SrPtZn (space group No. 129), (100) surface plane, 10.8 Å thick film by PET-MAD-S 1.6 (machine-learned potential) => surface energy per unit area 0.92 J m-2
laurionite-type SrHOI, (010) surface plane, 6.3 Å thick film by r²SCAN => surface energy per unit area 0.52 J m-2
Zr2CoH5 (space group No. 130), (211) surface plane, outermost layer H, subsurface H and H by r²SCAN => surface energy per unit area 1.46 J m-2
Ba8AgN2 (space group No. 12), (001) surface plane, outermost layer a half-occupied layer of Ag, subsurface 3 Ba by r²SCAN+rVV10 => surface energy per unit area 0.32 J m-2
Pb3SnS3Se (space group No. 160), (11-20) surface plane, 6.3 Å thick film by HSE (remark: doubtful: the cell's symmetry or starting geometry may have kept it from a lower structure) => surface energy per unit area 0.39 J m-2
Pb3GeO8 (space group No. 71), (001) surface plane by r²SCAN => surface energy per unit area 0.80 J m-2
VFe4AlSi2 (space group R-3m), (10-11) surface, ending in half a plane of Al over Fe by r²SCAN => surface energy per unit area 3.37 J m-2
anatase hafnium oxide, (100) surface plane by r²SCAN => surface energy per unit area 1.19 J m-2